First-principles data

Mn3GeN in Pm-3m, no. 221 by r²SCAN -> reflectance (450 nm) 47 %, reflectance (550 nm) 50 %, reflectance (633 nm) 53 %, reflectance (650 nm) 53 %
Cr2SiBi in P-6m2, no. 187 by r2SCAN+rVV10 -> net moment 0.00 μB/atom
Au3Ca4Ge in Pmm2, no. 25 by r²SCAN -> mean Bader basin volume (Ca) 14.7 Å³, mean Bader basin volume (Au) 35.6 Å³, mean Bader basin volume (Ge) 34.8 Å³
W2Tl3Cl9 in P6_3/mmc, no. 194 by r2SCAN+U+rVV10 -> elastic constant (C11) 40.7 GPa, elastic constant (C12) 17.2 GPa, elastic constant (C13) 12.4 GPa, elastic constant (C33) 37.0 GPa, elastic constant (C44) 1.4 GPa